First-principles data

- Co₄IrPd₄ (space group C2/m): r2SCAN meta-GGA unit cell volume (Z = 2) 240.1 Å³
- LiTl₂ScCl₆ (space group R3̄): r2SCAN meta-GGA cell volume V (hexagonal axes, 30 atoms) 754.8 Å³
- ZrTiO₄ (space group R3̄m): GGA-PBE unit cell volume (hexagonal axes, 18 atoms) 186.5 Å³
- mixed-valence perovskite CsAuI₃: vdW-DF-cx unit cell volume (20 atoms) 794.2 Å³
- ZrGeSeTe₃ (space group Cmc2₁): rev-vdW-DF2 cell volume (Z = 4) 691.7 Å³, volume per atom 28.82 Å³
- Ag₂CuAsS₄ (space group I4̄2m): r2SCAN meta-GGA unit-cell volume (Z = 2) 335.2 Å³, volume per atom 20.95 Å³
- Co12Ni9Te4 (space group Pmm2): r2SCAN meta-GGA cell volume (Z = 1) 339.5 Å³
- hexagonal LaBr₃: MS2 unit cell volume (Z = 2) 251.8 Å³, volume per atom 31.48 Å³
- cubic ZrC: AM05 unit cell volume 101.6 Å³, number of formula units Z 4, volume per atom 12.70 Å³
- vacancy-ordered double perovskite Rb₂PdCl₆: PET-OMAD-S (machine-learned potential) volume of the unit cell 959.7 Å³, number of atoms in the cell 36
- V3O2(BO3) (space group P21212): HSE06 hybrid DFT unit cell volume 352.4 Å³, number of formula units Z 4
- PuC (space group I4/mmm): r2SCAN meta-GGA unit cell volume 64.08 Å³, number of formula units Z 2
- BaAgCuBi₂ (space group P4/nmm): HSE06 hybrid DFT unit-cell volume 274.6 Å³, number of formula units Z 2
- TiGe (space group P6₃/mmc): GGA-PBEsol volume of the conventional unit cell 83.38 Å³, number of formula units Z 2
- ZnSO₄ (space group F4̄3m): GGA-PBEsol unit-cell volume (24 atoms) 472.3 Å³
- LaYAgZn (space group F4̄3m): AM05 cell volume V (Z = 4) 385.0 Å³